Calculated properties

At the a fit to the RPA's screening (on r²SCAN's bands) level, KAg2TaSe4 (No. 40) shows an inverse range of the dielectric screening of 1.19 Å⁻¹.

At the a fit to the RPA's screening (on r²SCAN's bands) level, Li5NbO5 (No. 12) shows an inverse range of the dielectric screening of 1.34 Å⁻¹.

According to a fit to the RPA's screening (on r²SCAN's bands), aluminium thiophosphate (No. 112) has an inverse range of the dielectric screening of 1.22 Å⁻¹.

According to a fit to the RPA's screening (on r²SCAN's bands), lithium aluminum disulfide (No. 115) has an inverse range of the dielectric screening of 1.23 Å⁻¹.

At the a fit to the RPA's screening (on r²SCAN's bands) level, CaScO(BO3) (No. 62) shows an inverse range of the dielectric screening of 1.44 Å⁻¹.

According to a fit to the RPA's screening (on r²SCAN's bands), ZnBe2Se3 (No. 44) has an inverse range of the dielectric screening of 1.26 Å⁻¹.

According to a fit to the RPA's screening (on r²SCAN's bands), Berthollet's salt (No. 217) has an inverse range of the dielectric screening of 1.40 Å⁻¹.

At the a fit to the RPA's screening (on r²SCAN's bands) level, WSi2N4 (P63/mmc) shows an inverse range of the dielectric screening of 1.44 Å⁻¹.

At the a fit to the RPA's screening (on r²SCAN's bands) level, zinc(II) oxide (No. 216) shows an inverse range of the dielectric screening of 1.39 Å⁻¹.

According to a fit to the RPA's screening (on r²SCAN's bands), Ag2BeGeSe4 (No. 82) has an inverse range of the dielectric screening of 1.22 Å⁻¹.